DFT results

crystal; space group; case; method; remark; result
WON; P2_1/c, No. 14; -; hybrid DFT (HSE06); -; "theoretical Eg (direct) 1.43 eV; theoretical fundamental gap including spin–orbit effects 0.78 eV"
C11H16N2O6Zn; P1, No. 1; holes; r2SCAN+SOC; The holes are so heavy that they may hop rather than move in bands, which the calculation assumes; "largest ratio of power factor to scattering time at 300 K 7.1 ×10¹⁰ W/(m K² s); largest ratio of power factor to scattering time at 600 K 6.6 ×10¹⁰ W/(m K² s); largest ratio of power factor to scattering time at 900 K 6.5 ×10¹⁰ W/(m K² s)"
ordered Cd0.4Hg0.6S0.4Se0.6; Cm, No. 8; -3.6% biaxial strain in the (100) plane; DFT (r2SCAN); doubtful; shortest bond length from S to its first coordination sphere 2.515 Å
CaInSCl; R3m, No. 160; -; rVV10; -; volume per atom 27.9 Å^3/atom
Ta2CoAl3; R-3m, No. 166; -; WC; -; lowest q = 0 optical phonon frequency ν_opt (minus sign if imaginary) 97.75 cm^-1
MgAgAs-type HoAuSn; -; conduction-band electrons; r2SCAN+SOC; The undoped crystal's own electrons and holes change the coefficient by 10 μV/K or more up to 10²⁰ per cm³ at 300 K, up to 10²⁰ at 600 K and up to 10²⁰ at 900 K, and the second set's often at heavier doping and lower temperature too. Those values hang on the overlap, and on giving electrons and holes the same relaxation time. r2SCAN can close a real gap. In the DFT code and without spin-orbit coupling, HSE06 gives these bands a gap of 0.21 eV; "largest ratio of power factor to scattering time at 300 K 12 ×10¹⁰ W/(m K² s); largest ratio of power factor to scattering time at 600 K 33 ×10¹⁰ W/(m K² s); largest ratio of power factor to scattering time at 900 K 57 ×10¹⁰ W/(m K² s)"
CaAl3Si; I4mm, No. 107; -; DFT (r2SCAN); -; "perceptual lightness L* 81; CIELAB a* (+ red, − green) -4; b* (CIELAB color) 2; CIE 1976 a,b chroma 5"
LiBa2Ag4Al5; Amm2; -; DFT (r2SCAN); -; "absorption cross section per unit volume of a small sphere in water from 400 to 700 nm 17 μm²/μm³; absorption cross section per unit volume of a small sphere in water from 700 to 1350 nm 5.1 μm²/μm³"